Simulation summary

Within DFT-HSE06, a random alloy of Zr0.75Hf0.25O2 (P21/c) is found to have a computed bandgap of 5.27 eV.
melt-quenched amorphous S0.79As0.21 was studied in r2SCAN+rVV10 (remark: a learned potential made the glass; its conductivities tend to be high), where its minimum thermal conductivity κ_min at room temperature from the Cahill model equals 0.30 W/mK, its high-temperature limit of the Cahill-Pohl minimum thermal conductivity equals 0.31 W/mK, its longitudinal wave velocity equals 2.42 km s⁻¹ and its transverse sound velocity vt equals 1.24 km s⁻¹.
Within DFT-r2SCAN, Sc2TiAl (Cmcm) is found to have an average volume per atom of 20.0 Å³ per atom.
HfNb3Se2 (P21/m) was studied in r2SCAN+rVV10, where its mass density equals 8.81 g/cm3, its decomposition energy (negative if stable) equals 42 meV per atom, its cohesive energy per atom equals 6.13 eV atom⁻¹ and its density of states at the Fermi energy equals 0.39 per eV per atom.
Ir2La3O (C2/c, monoclinic) was studied in DFT-r2SCAN, where its average atomic basin volume of lanthanum from Bader analysis equals 22.2 Å3, its average atomic basin volume of iridium from Bader analysis equals 30.2 Å3 and its average atomic basin volume of oxygen from Bader analysis equals 15.7 Å3.
Within DFT-r2SCAN, Ta4BS5 (C2/m, monoclinic) is found to have a stiffness matrix element C44 of 67.3 GPa, a stiffness matrix element C55 of 49.5 GPa, a stiffness matrix element C66 of 59.8 GPa, a stiffness matrix element C15 of 8.9 GPa, a stiffness matrix element C25 of -13.3 GPa and a stiffness matrix element C35 of -19.4 GPa.
The (100) surface of Mn3Fe (Immm) was studied in DFT-r2SCAN, where its surface energy per unit area equals 1.81 J/m^2.
In2SrBa2Sb4 (C2/m, monoclinic) was studied in r2SCAN+rVV10, where its volume-normalised absorption cross-section of a small spherical particle in water over 400–700 nm equals 8.8 μm²/μm³ and its volume-normalised absorption cross-section of a small spherical particle in water over 700–1350 nm equals 2.7 μm²/μm³.